SCAN run on Hf2Zr2Al3 (P6/mmm) finished: cell volume V (Z = 1) = 134.2 Å³, volume per atom = 19.18 Å³
r²SCAN+rVV10 run on Y6IrSb2 (P-62m) finished: unit cell volume (9 atoms) = 243.4 Å³
MACE-MPA-0 (machine-learned potential) run on K2Ag8Te3Se3 (Pmm2) finished: volume of the conventional unit cell = 426.6 Å³, number of formula units Z = 1
r²SCAN+D3(BJ) run on GeCrTe3 (R-3) finished: cell volume (hexagonal axes, Z = 6) = 843.6 Å³, volume per atom = 28.12 Å³
DFT (r2SCAN) run on HfTiRh2Si2 (Pmn2_1) finished: conventional cell volume = 180.0 Å³, number of formula units Z = 2
r²SCAN+rVV10 run on Cs2ZnZrSe4 (Fddd) finished: volume of the unit cell = 2250 Å³, number of formula units Z = 8
r²SCAN+U run on HfW4O12 (I4/mmm) finished: cell volume (34 atoms) = 430.8 Å³, volume per atom = 12.67 Å³
DFT (r2SCAN) run on LaInSi (Imma) finished: volume of the conventional unit cell = 304.1 Å³, number of atoms in the cell = 12, volume per atom = 25.34 Å³